Computed values

La2MgCu [P4/mmm] was studied in r2SCAN, where its lanthanum 5d density of states at the Fermi energy per eV per lanthanum atom equals 1.64, its lanthanum 4f density of states at the Fermi energy per eV per lanthanum atom equals 0.13 and its copper 3d density of states at the Fermi energy per eV per copper atom equals 0.23.
Within r2SCAN, CeNbGe3 [P63/mmc] is found to have a cerium 5d density of states at the Fermi energy per eV per cerium atom of 0.21, a cerium 4f density of states at the Fermi energy per eV per cerium atom of 0.76, a niobium 4d density of states at the Fermi energy per eV per niobium atom of 0.80, a germanium 4s density of states at the Fermi energy per eV per germanium atom of 0.015 and a germanium 4p density of states at the Fermi energy per eV per germanium atom of 0.15.
tetragonal Ag4Y3Gd [P4/mmm, no. 123] was studied in r2SCAN, where its gadolinium 5d density of states at the Fermi energy per eV per gadolinium atom equals 0.67, its gadolinium 4f density of states at the Fermi energy per eV per gadolinium atom equals 0.043, its yttrium 4d density of states at the Fermi energy per eV per yttrium atom equals 0.79 and its silver 4d density of states at the Fermi energy per eV per silver atom equals 0.054.
Within r2SCAN, tetragonal Ir2NiMgB [P4/mmm, no. 123] is found to have a nickel 3d density of states at the Fermi energy per eV per nickel atom of 0.51, an iridium 5d density of states at the Fermi energy per eV per iridium atom of 0.42 and a boron 2p density of states at the Fermi energy per eV per boron atom of 0.042.
hexagonal Ti2Hf [P-62m, no. 189] was studied in r2SCAN, where its hafnium 5d density of states at the Fermi energy per eV per hafnium atom equals 0.46 and its titanium 3d density of states at the Fermi energy per eV per titanium atom equals 0.81.
orthorhombic Au6YCa5 [Immm, no. 71] was studied in r2SCAN, where its calcium 3d density of states at the Fermi energy per eV per calcium atom equals 0.51, its yttrium 4d density of states at the Fermi energy per eV per yttrium atom equals 1.03 and its gold 5d density of states at the Fermi energy per eV per gold atom equals 0.057.
Within r2SCAN, monoclinic SnY6P2Se3 [C2/m, no. 12] is found to have an yttrium 4d density of states at the Fermi energy per eV per yttrium atom of 0.50, a tin 5s density of states at the Fermi energy per eV per tin atom of 0.003, a tin 5p density of states at the Fermi energy per eV per tin atom of 0.29, a phosphorus 3p density of states at the Fermi energy per eV per phosphorus atom of 0.056 and a selenium 4p density of states at the Fermi energy per eV per selenium atom of 0.074.
Within r2SCAN, Y3Rh2In4 [P-6] is found to have an yttrium 4d density of states at the Fermi energy per eV per yttrium atom of 0.66, a rhodium 4d density of states at the Fermi energy per eV per rhodium atom of 0.36, an indium 5s density of states at the Fermi energy per eV per indium atom of 0.030 and an indium 5p density of states at the Fermi energy per eV per indium atom of 0.42.
Sr2TiPt4Ge3 [P-4m2] was studied in r2SCAN, where its strontium 4d density of states at the Fermi energy per eV per strontium atom equals 0.35, its titanium 3d density of states at the Fermi energy per eV per titanium atom equals 0.98, its platinum 5d density of states at the Fermi energy per eV per platinum atom equals 0.26, its germanium 4s density of states at the Fermi energy per eV per germanium atom equals 0.036 and its germanium 4p density of states at the Fermi energy per eV per germanium atom equals 0.40.
tetragonal Sn6Fe4Ca [I-42m, no. 121] was studied in r2SCAN, where its calcium 3d density of states at the Fermi energy per eV per calcium atom equals 0.26, its iron 3d density of states at the Fermi energy per eV per iron atom equals 0.74, its tin 5s density of states at the Fermi energy per eV per tin atom equals 0.052 and its tin 5p density of states at the Fermi energy per eV per tin atom equals 0.30.
cubic Al2Ti6O [Fm-3m, no. 225] was studied in r2SCAN, where its titanium 3d density of states at the Fermi energy per eV per titanium atom equals 0.17, its aluminum 3p density of states at the Fermi energy per eV per aluminum atom equals 0.006 and its oxygen 2p density of states at the Fermi energy per eV per oxygen atom equals 0.006.
Within r2SCAN, hexagonal Co6Ge2P [P-62m, no. 189] is found to have a cobalt 3d density of states at the Fermi energy per eV per cobalt atom of 0.40, a germanium 4s density of states at the Fermi energy per eV per germanium atom of 0.020, a germanium 4p density of states at the Fermi energy per eV per germanium atom of 0.096 and a phosphorus 3p density of states at the Fermi energy per eV per phosphorus atom of 0.058.
Within r²SCAN+U, triclinic CuAgTl2F8 [P-1, no. 2] is found to have a thallium 6s density of states at the Fermi energy per eV per thallium atom of 0.31, a thallium 6p density of states at the Fermi energy per eV per thallium atom of 0.027, a silver 4d density of states at the Fermi energy per eV per silver atom of 0.064, a copper 3d density of states at the Fermi energy per eV per copper atom of 0.062 and a fluorine 2p density of states at the Fermi energy per eV per fluorine atom of 0.050.
orthorhombic Fe2CaAsN [Cmcm, no. 63] was studied in r2SCAN, where its calcium 3d density of states at the Fermi energy per eV per calcium atom equals 0.017, its iron 3d density of states at the Fermi energy per eV per iron atom equals 0.12, its arsenic 4s density of states at the Fermi energy per eV per arsenic atom equals 0.002, its arsenic 4p density of states at the Fermi energy per eV per arsenic atom equals 0.014 and its nitrogen 2p density of states at the Fermi energy per eV per nitrogen atom equals 0.026.
rock-salt neodymium monotelluride was studied in r²SCAN+rVV10, where its neodymium 5d density of states at the Fermi energy per eV per neodymium atom equals 0.92, its tellurium 5s density of states at the Fermi energy per eV per tellurium atom equals 0.008 and its tellurium 5p density of states at the Fermi energy per eV per tellurium atom equals 0.089.
monoclinic ZnPd8Se2 [Cm, no. 8] was studied in r2SCAN, where its palladium 4d density of states at the Fermi energy per eV per palladium atom equals 0.39, its zinc 3d density of states at the Fermi energy per eV per zinc atom equals 0.006 and its selenium 4p density of states at the Fermi energy per eV per selenium atom equals 0.45.